Task: estimate the r²SCAN+DMFT at 600 K with a fixed double counting result for hexagonal FeTaB (space group P-62m).
Answer: visible light transmittance of a 10 nm metal film (DMFT) 18 %, energy gap of the paramagnetic phase in the DMFT optical-response calculation 0.0 eV, ratio of DMFT to DFT optical spectral weight up to 0.5 eV 78 %, DMFT absorption coefficient at 5000 nm 26.4 per μm, 5000 nm optical reflectivity within DMFT 79 % and flat-surface solar absorptivity calculated by DMFT 43.8 %